r2SCAN+rVV10 predicts that cubic MnS (100)/orthorhombic Sr3GeO (010) has a shortest distance across of 1.94 Å and an interface dipole of 1.28 eV.
r2SCAN+rVV10 gives cubic Ta (100)/tetragonal ZrO2 (001) a shortest distance across of 1.99 Å and an interface dipole of -0.35 eV.
r2SCAN+rVV10 predicts that I4/mmm In(101) on I-42d AgAlS2(101) has a shortest distance across of 2.59 Å and an interface dipole of -0.98 eV.
r2SCAN+rVV10 gives cubic K (111)/tetragonal ZrO2 (101) a shortest distance across of 2.72 Å and an interface dipole of -0.71 eV.